Computed values

OsLaGe3 in I4mm was studied in GGA-PBEsol, where its unit cell volume (Z = 2) equals 197.1 Å³ and its volume per atom equals 19.71 Å³.